DFT results

Crystal, Symmetry, Method, Enthalpy of formation [eV/atom]
Nb6MnGa, #200, r2SCAN meta-GGA, -0.15